Y2Co(SO4)2(TeO3)2 (space group P-1) by r2SCAN+U => constant-volume heat capacity at 50 K 71 J/(mol K), constant-volume heat capacity at 100 K 174 J/(mol K), constant-volume heat capacity at 200 K 298 J/(mol K), constant-volume heat capacity at 298 K 370 J/(mol K), constant-volume heat capacity at 600 K 464 J/(mol K), constant-volume heat capacity at 1000 K 500 J/(mol K)
Ta5Sb4 (space group I4/m) by r2SCAN => constant-volume heat capacity at 50 K 77.4 J/(mol K), constant-volume heat capacity at 100 K 160.2 J/(mol K), constant-volume heat capacity at 200 K 205.2 J/(mol K), constant-volume heat capacity at 298 K 215.1 J/(mol K), constant-volume heat capacity at 600 K 222.3 J/(mol K), constant-volume heat capacity at 1000 K 223.2 J/(mol K)
Na3BS3 (space group C2/c) by r2SCAN => constant-volume heat capacity at 50 K 45.5 J/(mol K), constant-volume heat capacity at 100 K 94.5 J/(mol K), constant-volume heat capacity at 200 K 134.4 J/(mol K), constant-volume heat capacity at 298 K 150.5 J/(mol K), constant-volume heat capacity at 600 K 166.6 J/(mol K), constant-volume heat capacity at 1000 K 171.5 J/(mol K)
CrSbSe3 (space group Pnma) by r2SCAN+rVV10 => constant-volume heat capacity at 50 K 41.5 J/(mol K), constant-volume heat capacity at 100 K 83.0 J/(mol K), constant-volume heat capacity at 200 K 111.0 J/(mol K), constant-volume heat capacity at 298 K 118.0 J/(mol K), constant-volume heat capacity at 600 K 123.0 J/(mol K), constant-volume heat capacity at 1000 K 124.0 J/(mol K)
Th2Pd2In (space group P4/mbm) by r2SCAN => constant-volume heat capacity at 50 K 73.0 J/(mol K), constant-volume heat capacity at 100 K 107.0 J/(mol K), constant-volume heat capacity at 200 K 120.0 J/(mol K), constant-volume heat capacity at 298 K 122.5 J/(mol K), constant-volume heat capacity at 600 K 124.0 J/(mol K), constant-volume heat capacity at 1000 K 124.5 J/(mol K)
RbHoO2 (space group R-3m) by r2SCAN => constant-volume heat capacity at 50 K 23.6 J/(mol K), constant-volume heat capacity at 100 K 48.0 J/(mol K), constant-volume heat capacity at 200 K 76.0 J/(mol K), constant-volume heat capacity at 298 K 86.8 J/(mol K), constant-volume heat capacity at 600 K 96.4 J/(mol K), constant-volume heat capacity at 1000 K 98.4 J/(mol K)
NiPtF6 (space group R-3) by r2SCAN+U => constant-volume heat capacity at 50 K 28.0 J/(mol K), constant-volume heat capacity at 100 K 73.6 J/(mol K), constant-volume heat capacity at 200 K 132.8 J/(mol K), constant-volume heat capacity at 298 K 160.8 J/(mol K), constant-volume heat capacity at 600 K 188.0 J/(mol K), constant-volume heat capacity at 1000 K 195.2 J/(mol K)
Nb2Pd3Se8 (space group Pbam) by r2SCAN => constant-volume heat capacity at 50 K 92 J/(mol K), constant-volume heat capacity at 100 K 203 J/(mol K), constant-volume heat capacity at 200 K 283 J/(mol K), constant-volume heat capacity at 298 K 304 J/(mol K), constant-volume heat capacity at 600 K 318 J/(mol K), constant-volume heat capacity at 1000 K 322 J/(mol K)
Zn3MoN4 (space group Pmn2_1) by r2SCAN => constant-volume heat capacity at 50 K 25.6 J/(mol K), constant-volume heat capacity at 100 K 67.2 J/(mol K), constant-volume heat capacity at 200 K 120.0 J/(mol K), constant-volume heat capacity at 298 K 149.6 J/(mol K), constant-volume heat capacity at 600 K 183.2 J/(mol K), constant-volume heat capacity at 1000 K 193.6 J/(mol K)
Y2MnF8 (space group C2/m) by r2SCAN+U => constant-volume heat capacity at 50 K 34 J/(mol K), constant-volume heat capacity at 100 K 109 J/(mol K), constant-volume heat capacity at 200 K 201 J/(mol K), constant-volume heat capacity at 298 K 235 J/(mol K), constant-volume heat capacity at 600 K 264 J/(mol K), constant-volume heat capacity at 1000 K 271 J/(mol K)
CdPo (space group F-43m) by r2SCAN+rVV10 => constant-volume heat capacity at 50 K 30.8 J/(mol K), constant-volume heat capacity at 100 K 43.2 J/(mol K), constant-volume heat capacity at 200 K 48.0 J/(mol K), constant-volume heat capacity at 298 K 49.0 J/(mol K), constant-volume heat capacity at 600 K 49.6 J/(mol K), constant-volume heat capacity at 1000 K 49.8 J/(mol K)
GaAl2As3 (space group Cc) by r2SCAN => constant-volume heat capacity at 50 K 33.0 J/(mol K), constant-volume heat capacity at 100 K 75.0 J/(mol K), constant-volume heat capacity at 200 K 118.8 J/(mol K), constant-volume heat capacity at 298 K 133.8 J/(mol K), constant-volume heat capacity at 600 K 145.2 J/(mol K), constant-volume heat capacity at 1000 K 148.2 J/(mol K)
AgZnTe2 (space group I-42d) by r2SCAN+rVV10 => constant-volume heat capacity at 50 K 49.6 J/(mol K), constant-volume heat capacity at 100 K 78.8 J/(mol K), constant-volume heat capacity at 200 K 93.6 J/(mol K), constant-volume heat capacity at 298 K 96.8 J/(mol K), constant-volume heat capacity at 600 K 99.2 J/(mol K), constant-volume heat capacity at 1000 K 99.6 J/(mol K)
α-PtO2 (space group P-3m1) by r2SCAN+rVV10 => constant-volume heat capacity at 50 K 7.2 J/(mol K), constant-volume heat capacity at 100 K 16.8 J/(mol K), constant-volume heat capacity at 200 K 36.9 J/(mol K), constant-volume heat capacity at 298 K 51.6 J/(mol K), constant-volume heat capacity at 600 K 67.5 J/(mol K), constant-volume heat capacity at 1000 K 72.0 J/(mol K)
KCaVO4 (space group Cmcm) by r2SCAN => constant-volume heat capacity at 50 K 25.9 J/(mol K), constant-volume heat capacity at 100 K 68.6 J/(mol K), constant-volume heat capacity at 200 K 114.1 J/(mol K), constant-volume heat capacity at 298 K 135.8 J/(mol K), constant-volume heat capacity at 600 K 161.0 J/(mol K), constant-volume heat capacity at 1000 K 169.4 J/(mol K)
BaSi(BO3)2 (space group R-3) by r2SCAN => constant-volume heat capacity at 50 K 22 J/(mol K), constant-volume heat capacity at 100 K 53 J/(mol K), constant-volume heat capacity at 200 K 109 J/(mol K), constant-volume heat capacity at 298 K 148 J/(mol K), constant-volume heat capacity at 600 K 207 J/(mol K), constant-volume heat capacity at 1000 K 231 J/(mol K)
C14H10HgN6S2 (space group C2/c) by r2SCAN+rVV10 => constant-volume heat capacity at 50 K 109 J/(mol K), constant-volume heat capacity at 100 K 182 J/(mol K), constant-volume heat capacity at 200 K 277 J/(mol K), constant-volume heat capacity at 298 K 360 J/(mol K), constant-volume heat capacity at 600 K 548 J/(mol K), constant-volume heat capacity at 1000 K 667 J/(mol K)
GeTe2F12 (space group Pnnm) by r2SCAN+rVV10 => constant-volume heat capacity at 50 K 78 J/(mol K), constant-volume heat capacity at 100 K 159 J/(mol K), constant-volume heat capacity at 200 K 256 J/(mol K), constant-volume heat capacity at 298 K 304 J/(mol K), constant-volume heat capacity at 600 K 352 J/(mol K), constant-volume heat capacity at 1000 K 366 J/(mol K)
AgCr(SO4)2 (space group C2/m) by r2SCAN+U => constant-volume heat capacity at 50 K 43 J/(mol K), constant-volume heat capacity at 100 K 90 J/(mol K), constant-volume heat capacity at 200 K 154 J/(mol K), constant-volume heat capacity at 298 K 194 J/(mol K), constant-volume heat capacity at 600 K 257 J/(mol K), constant-volume heat capacity at 1000 K 282 J/(mol K)
LiBH4·H2O (space group P2_1/c) by r2SCAN+rVV10 => constant-volume heat capacity at 50 K 15.3 J/(mol K), constant-volume heat capacity at 100 K 41.4 J/(mol K), constant-volume heat capacity at 200 K 80.1 J/(mol K), constant-volume heat capacity at 298 K 102.6 J/(mol K), constant-volume heat capacity at 600 K 144.9 J/(mol K), constant-volume heat capacity at 1000 K 175.5 J/(mol K)
Ga2Si2O7 (space group P2_1/c) by r2SCAN => constant-volume heat capacity at 50 K 20 J/(mol K), constant-volume heat capacity at 100 K 64 J/(mol K), constant-volume heat capacity at 200 K 134 J/(mol K), constant-volume heat capacity at 298 K 179 J/(mol K), constant-volume heat capacity at 600 K 239 J/(mol K), constant-volume heat capacity at 1000 K 260 J/(mol K)
Cr3BO6 (space group Pnma) by r2SCAN+U => constant-volume heat capacity at 50 K 7 J/(mol K), constant-volume heat capacity at 100 K 38 J/(mol K), constant-volume heat capacity at 200 K 110 J/(mol K), constant-volume heat capacity at 298 K 159 J/(mol K), constant-volume heat capacity at 600 K 218 J/(mol K), constant-volume heat capacity at 1000 K 237 J/(mol K)
PbTcO3 (space group Fd-3m) by r2SCAN => constant-volume heat capacity at 50 K 25.5 J/(mol K), constant-volume heat capacity at 100 K 48.5 J/(mol K), constant-volume heat capacity at 200 K 83.5 J/(mol K), constant-volume heat capacity at 298 K 101.0 J/(mol K), constant-volume heat capacity at 600 K 117.5 J/(mol K), constant-volume heat capacity at 1000 K 122.0 J/(mol K)
Ba3OSe2 (space group C2/c) by r2SCAN+rVV10 => constant-volume heat capacity at 50 K 75.6 J/(mol K), constant-volume heat capacity at 100 K 112.8 J/(mol K), constant-volume heat capacity at 200 K 136.2 J/(mol K), constant-volume heat capacity at 298 K 142.8 J/(mol K), constant-volume heat capacity at 600 K 147.6 J/(mol K), constant-volume heat capacity at 1000 K 148.8 J/(mol K)